{"formula": "KInGa2Cl8", "sg": "P-3m1", "xc": "r2SCAN+rVV10", "convex hull distance ΔE_hull [meV/atom]": 58, "cohesive energy [eV atom⁻¹]": 3.17, "mass per unit volume [g/cm³]": 2.27}
{"formula": "Y2TeS2", "sg": "P-3m1, no. 164", "xc": "r2SCAN+rVV10", "convex hull distance ΔE_hull [meV/atom]": 17, "cohesive energy [eV atom⁻¹]": 5.63, "mass per unit volume [g/cm³]": 4.66, "formation enthalpy with spin-orbit coupling [eV atom⁻¹]": -2.160}
{"formula": "C6H4B2Cl6N2Se", "sg": "C2/c, no. 15", "xc": "r2SCAN+rVV10", "convex hull distance ΔE_hull [meV/atom]": 192, "cohesive energy [eV atom⁻¹]": 4.65, "mass per unit volume [g/cm³]": 2.10}
{"formula": "Ca4PI5", "sg": "C2/m, no. 12", "xc": "r2SCAN+rVV10", "convex hull distance ΔE_hull [meV/atom]": 9, "cohesive energy [eV atom⁻¹]": 3.74, "mass per unit volume [g/cm³]": 3.91, "formation enthalpy with spin-orbit coupling [eV atom⁻¹]": -1.761}
{"formula": "C10H6N2O4", "sg": "C2/c", "xc": "r2SCAN+rVV10", "convex hull distance ΔE_hull [meV/atom]": 398, "cohesive energy [eV atom⁻¹]": 5.27, "mass per unit volume [g/cm³]": 1.67}
{"formula": "CaAl2F8", "sg": "C2/c, no. 15", "xc": "DFT-r2SCAN", "convex hull distance ΔE_hull [meV/atom]": 72, "cohesive energy [eV atom⁻¹]": 5.38, "mass per unit volume [g/cm³]": 3.03}
{"formula": "Cr2SeS2", "sg": "Immm", "xc": "DFT-r2SCAN", "convex hull distance ΔE_hull [meV/atom]": 91, "cohesive energy [eV atom⁻¹]": 3.97, "mass per unit volume [g/cm³]": 4.32}
{"formula": "K3Mn2SnBr9", "sg": "P-3m1, no. 164", "xc": "r2SCAN+U+rVV10", "convex hull distance ΔE_hull [meV/atom]": 79, "mass per unit volume [g/cm³]": 3.62, "formation enthalpy with spin-orbit coupling [eV atom⁻¹]": -1.401}
{"formula": "K2MnZr2Se6", "sg": "C2/m", "xc": "r2SCAN+rVV10", "convex hull distance ΔE_hull [meV/atom]": 0.0, "cohesive energy [eV atom⁻¹]": 4.52, "mass per unit volume [g/cm³]": 4.34}
{"formula": "Np(BF4)3", "sg": "P63/m", "xc": "r2SCAN+U", "convex hull distance ΔE_hull [meV/atom]": 0.0, "mass per unit volume [g/cm³]": 3.97}
{"formula": "K2TiOS2", "sg": "C2/c, no. 15", "xc": "DFT-r2SCAN", "convex hull distance ΔE_hull [meV/atom]": 48, "cohesive energy [eV atom⁻¹]": 4.49, "mass per unit volume [g/cm³]": 2.52}
{"formula": "Rb3KCdCl6", "sg": "R-3c", "xc": "r2SCAN+rVV10", "convex hull distance ΔE_hull [meV/atom]": 0.0, "cohesive energy [eV atom⁻¹]": 3.25, "mass per unit volume [g/cm³]": 3.11}
{"formula": "BiHgInS4", "sg": "Imma, no. 74", "xc": "r2SCAN+rVV10", "convex hull distance ΔE_hull [meV/atom]": 52, "cohesive energy [eV atom⁻¹]": 3.08, "mass per unit volume [g/cm³]": 6.21, "formation enthalpy with spin-orbit coupling [eV atom⁻¹]": -0.427}
{"formula": "LiSrLuS3", "sg": "C2/m, no. 12", "xc": "DFT-r2SCAN", "convex hull distance ΔE_hull [meV/atom]": 9, "cohesive energy [eV atom⁻¹]": 4.97, "mass per unit volume [g/cm³]": 4.63}
{"formula": "MgMnHfS4", "sg": "Imma, no. 74", "xc": "DFT-r2SCAN", "convex hull distance ΔE_hull [meV/atom]": 44, "cohesive energy [eV atom⁻¹]": 4.83, "mass per unit volume [g/cm³]": 4.29, "formation enthalpy with spin-orbit coupling [eV atom⁻¹]": -1.527}
{"formula": "RhTeCl", "sg": "C2/m, no. 12", "xc": "r2SCAN+rVV10", "convex hull distance ΔE_hull [meV/atom]": 0.0, "cohesive energy [eV atom⁻¹]": 3.92, "mass per unit volume [g/cm³]": 6.33, "formation enthalpy with spin-orbit coupling [eV atom⁻¹]": -0.698}